Computed values

With PBEsol, we obtain for CdTiO₂Se (space group P4/mmm) a unit cell volume (Z = 1) of 76.94 Å³. With r2SCAN, we obtain for ZnGa2S4 (space group Imma) a unit-cell volume (28 atoms) of 508.2 Å³ and a volume per atom of 18.15 Å³. Calculations on UPb₂TeO₈ (space group P2₁/c) with PBEsol yield a conventional cell volume of 354.2 Å³ and a number of formula units Z of 2. With r2SCAN, we obtain for Nb₂Mn₃Co intermetallic (space group R3̄m) a volume of the unit cell (hexagonal axes) of 229.7 Å³ and a number of atoms in the cell of 18. Calculations on the cerium sulfide CeS (space group Fm3̄m) with PET-OMat-S (machine-learned potential) yield a cell volume V of 184.7 Å³ and a number of formula units Z of 4. Calculations on Zn(IO3)2 (space group P21) with r²SCAN+D4 yield a cell volume V (Z = 2) of 260.1 Å³ and a volume per atom of 14.45 Å³. Calculations on Ni₂CuAl₂ intermetallic (space group P3m1) with LDA yield a unit cell volume of 63.02 Å³ and a number of formula units Z of 1. Calculations on NbRuCo intermetallic (space group P6₃/mmc) with SevenNet-l3i5 (machine-learned potential) yield a cell volume V (6 atoms) of 84.10 Å³. Calculations on the indium gallium aluminum arsenide In₃GaAl₂As₆ (space group Pm) with r2SCAN yield a unit-cell volume (Z = 1) of 306.5 Å³ and a volume per atom of 25.54 Å³. With r²SCAN+U, we obtain for CrSnAsO₆ (space group P312) a unit cell volume (9 atoms) of 91.98 Å³. Calculations on the copper gold antimonide Cu₂Au₃Sb (space group Cmmm) with PET-MAD-S 1.6 (machine-learned potential) yield a cell volume V of 203.1 Å³, a number of formula units Z of 2 and a volume per atom of 16.93 Å³. Calculations on Pt₄Ni₆LiAu intermetallic (space group I4/mmm) with r2SCAN (remark: doubtful) yield a unit cell volume (24 atoms) of 311.7 Å³ and a volume per atom of 12.99 Å³. With PBE, we obtain for CsI (space group Fm-3m) a unit cell volume of 484.2 Å³ and a number of atoms in the cell of 8. Calculations on AgSiAsS₄ (space group P2₁) with r2SCAN yield a conventional cell volume of 328.3 Å³, a number of atoms in the cell of 14 and a volume per atom of 23.45 Å³. Calculations on 2H β-GaSe with r²SCAN+D4 yield a unit cell volume of 197.0 Å³ and a number of formula units Z of 4. Calculations on the sodium nickel chloride NaNiCl₃ (space group R3̄) with PBEsol yield a volume of the unit cell (hexagonal axes) of 615.6 Å³ and a number of atoms in the cell of 30. Calculations on the indium gallium arsenide In₂Ga₃As₅ (space group R3m) with GFN1-xTB (tight binding) yield a volume of the conventional unit cell (hexagonal axes) of 745.3 Å³, a number of formula units Z of 3 and a volume per atom of 24.84 Å³. Calculations on the cadmium mercury telluride Cd₂HgTe₃ (space group Cc) with r2SCAN yield a volume of the unit cell of 848.5 Å³, a number of formula units Z of 4 and a volume per atom of 35.36 Å³. Calculations on the aluminum titanium molybdenum oxide Al₁₆Ti₇MoO₄₀ (space group Pmm2) with HSE06 yield a cell volume of 650.9 Å³ and a number of atoms in the cell of 64. With r²SCAN+rVV10, we obtain for the zirconium tungsten vanadium oxide Zr₂WVO₈ (space group Cmmm) a cell volume V of 286.9 Å³ and a number of formula units Z of 2. Calculations on Ba2N (space group R-3m) with rev-vdW-DF2 yield a unit cell volume (hexagonal axes, Z = 3) of 305.8 Å³. Calculations on the silver tin fluoride AgSnF₆ (space group P1̄) with SevenNet-l3i5 (machine-learned potential) yield a unit cell volume of 130.9 Å³ and a number of atoms in the cell of 8. Calculations on Nb₃TiCN₃ (space group P4mm) with PET-OMAD-S (machine-learned potential) yield a volume of the unit cell of 83.23 Å³ and a number of formula units Z of 1. Calculations on CaHF (space group F-43m) with PBEsol yield a unit cell volume (12 atoms) of 157.3 Å³. With r²SCAN+rVV10, we obtain for La3AlTe6 (space group Cmc21) a unit cell volume of 1432 Å³, a number of formula units Z of 4 and a volume per atom of 35.80 Å³. Calculations on SrZrSiO5 (space group C2/c) with r2SCAN yield a volume of the unit cell of 432.3 Å³ and a number of atoms in the cell of 32. Calculations on LiAgAu2 (space group P4/mmm) with r2SCAN yield a unit cell volume of 65.32 Å³ and a number of formula units Z of 1. With r2SCAN, we obtain for Zn₃S₂Te (space group P3m1) a cell volume (6 atoms) of 134.5 Å³. Calculations on HfSn₂GeO₈ (space group Cmm2) with MACE-MPA-0 (machine-learned potential) yield a unit cell volume (24 atoms) of 283.8 Å³. With HSE06+D3, we obtain for the cadmium indium gallium sulfide CdInGaS₄ (space group R3m) a unit cell volume (hexagonal axes, 21 atoms) of 469.1 Å³. Calculations on the cesium iron oxide Cs₂FeO₄ (space group Pnma) with r2SCAN yield a volume of the unit cell of 587.4 Å³ and a number of formula units Z of 4. With r2SCAN, we obtain for the beryllium zinc telluride BeZnTe₂ (space group I4̄2d) a unit cell volume (Z = 4) of 406.8 Å³.